DFT results

With DFT (r2SCAN), we obtain for Al1 Pd2 Zr2 [#127] a resistivity × MFP, worst axis of 26.0 ×10⁻¹⁶ Ω m².
Calculations on Ba1 Cu2 In5 [#71] with DFT (r2SCAN) yield a resistivity × MFP, worst axis of 22.5 ×10⁻¹⁶ Ω m².
Calculations on Cu1 Ru1 Sc6 [#139] with DFT (r2SCAN) yield a resistivity × MFP, worst axis of 58.5 ×10⁻¹⁶ Ω m².
Calculations on Ge1 Hf1 Ir1 [#189] with DFT (r2SCAN) yield a resistivity × MFP, worst axis of 614 ×10⁻¹⁶ Ω m².
With r2SCAN+U, we obtain for Ag1 Co1 O8 S2 [#12] a resistivity × MFP, worst axis of 727 ×10⁻¹⁶ Ω m².
With DFT (r2SCAN), we obtain for CaRhIrP2 [C2/m] a resistivity × MFP, worst axis of 43.6 ×10⁻¹⁶ Ω m².
Calculations on ordered YAs0.5P0.5 [#166] with DFT (r2SCAN) yield a resistivity × MFP, worst axis of 99.8 ×10⁻¹⁶ Ω m².
With DFT (r2SCAN), we obtain for C5 Y3 [#123] a resistivity × MFP, worst axis of 92.7 ×10⁻¹⁶ Ω m².
Calculations on Mg3 Rh2 Y2 [#12] with DFT (r2SCAN) yield a resistivity × MFP, worst axis of 24.8 ×10⁻¹⁶ Ω m².
Calculations on Ag2 Mg6 Ni1 [#189] with DFT (r2SCAN) yield a resistivity × MFP, worst axis of 13.6 ×10⁻¹⁶ Ω m².
Calculations on Fe2 In5 Sc4 [#10] with DFT (r2SCAN) yield a resistivity × MFP, worst axis of 27.0 ×10⁻¹⁶ Ω m² and a current spin polarisation P of 20 %.
Calculations on Ba1 Ge6 Ru3 [#63] with DFT (r2SCAN) yield a resistivity × MFP, worst axis of 466 ×10⁻¹⁶ Ω m².
With DFT (r2SCAN), we obtain for Fe1 Pt6 Ti1 [#123] a resistivity × MFP, worst axis of 21.7 ×10⁻¹⁶ Ω m².
With DFT (r2SCAN), we obtain for Au1 Sc2 Zn3 [#69] a resistivity × MFP, worst axis of 19.6 ×10⁻¹⁶ Ω m².
With DFT (r2SCAN), we obtain for SrPd2InGa [P4/nmm] a resistivity × MFP, worst axis of 21.1 ×10⁻¹⁶ Ω m².
Calculations on Ca1 La1 Ni4 Si2 [#187] with DFT (r2SCAN) yield a resistivity × MFP, worst axis of 61.8 ×10⁻¹⁶ Ω m².